Calculated properties

With r2SCAN+rVV10 with HSE06 band edges, we obtain for a hexagonal Zr₅Al₃C(101̄0) contact to monoclinic lead sesquioxide (101̄) (remark: this method failed a lab check: a barrier's change between two metals on one substrate) an n-SBH of 0.04 eV and a p-SBH of 1.95 eV. Calculations on Br on Po's site in GaPoBr [P21/c] with DD-RSH-CAM (remark: further charges may be stable) yield a (+/-) level relative to the valence band maximum of 1.83 eV and a (+/-) level's depth below the conduction band minimum of 0.81 eV. With LDA, we obtain for Mg3SnSe4 [I-42m] (remark: doubtful) an electron effective mass m* of 0.56 m0. Calculations on the monoclinic terbium orthotantalate (010) surface [C2/c] (5.5 Å film) with SevenNet-l3i5 (machine-learned potential) yield a surface energy per unit area of 1.2 J m⁻². With r2SCAN+rVV10 with HSE06 band edges, we obtain for S vacancy in Cd2ZnSe2S [Cmc21] (remark: further charges may be stable) a zero-phonon line (ZPL) for hole capture at q = +1 of 1.18 eV, a dFC (hole capture, initial charge state +1) of 1.10 eV, a mean energy of the phonons coupled to hole capture by a centre of charge +1 of 9 meV, a lower bound to the Huang-Rhys S factor for hole capture at a centre in charge state +1 of 123.2 and a classical barrier for nonradiative hole capture in charge state +1 of 0.00 eV. Calculations on Na4NiCr3Se8 [R-3m] with r2SCAN yield a spontaneous magnetization of 0.29 T and a spin polarization P at the Fermi energy of -84 %. Calculations on rhombohedral Sc₂RuGa₃ [R3̄m] with r2SCAN yield a number of electrons in occupied 4p states per Ga atom of 2.4 and a centroid of the occupied Ga 4p PDOS (EF = 0) of -3.55 eV. With r2SCAN, we obtain for SmAgPb [P63mc] an unscreened plasma energy of the conduction electrons of 1.72 eV, a minimum unscreened plasma energy over polarizations of 1.22 eV, a solar absorptance of an opaque sample of 48 %, a visible light transmission (VLT) through a 10 nm film of 20 % and a mean interband ε″ (800–2500 nm) of 17.